BaAg6P2 (P4/mmm) by r²SCAN -> unscreened free-electron (Drude) plasma energy 4.02 eV, minimum Drude plasma frequency over polarization directions 3.64 eV, quasi-static Q_LSPR (−ε_1/ε_2) at 633 nm 0.05, percentage of solar radiation absorbed by an opaque slab 50 %, luminous transmittance of a 10 nm thick film 42 %, spectral width of the hyperbolic regime 0.00 eV
Al4ZrY (F-43m) by HSE06 -> theoretical band gap 0.00 eV